[r2SCAN, with independent particles] In6Ni3La (Pmmn, no. 59): imaginary part of the film's refractive index at 193 nm = 2.18, film refractive index at 193 nm = 0.88, thickness for OD 3 at 193 nm = 52 nm
[r2SCAN, with independent particles] InPd4Mn2Sb (R-3m, no. 166): imaginary part of the film's refractive index at 193 nm = 1.65, film refractive index at 193 nm = 1.71, thickness for OD 3 at 193 nm = 65 nm
[r2SCAN with the gap of HSE06, with independent particles] Ta2AgNaO6 (R3, no. 146): imaginary part of the film's refractive index at 193 nm = 1.14, film refractive index at 193 nm = 2.51
[r2SCAN, with independent particles] Ni3DyCaP3O (P4/nmm, no. 129): imaginary part of the film's refractive index at 193 nm = 1.22, film refractive index at 193 nm = 2.09
[r2SCAN, with independent particles] AlIrU (P-62m, no. 189): imaginary part of the film's refractive index at 193 nm = 2.36, film refractive index at 193 nm = 1.78
[r2SCAN, with independent particles] IrLa4O7 (C2/m, no. 12): imaginary part of the film's refractive index at 193 nm = 1.05, film refractive index at 193 nm = 2.59, thickness for OD 3 at 193 nm = 97 nm
[r2SCAN with the gap of HSE06, with independent particles] YGdO2Te (I4mm, no. 107): imaginary part of the film's refractive index at 193 nm = 2.00, film refractive index at 193 nm = 2.06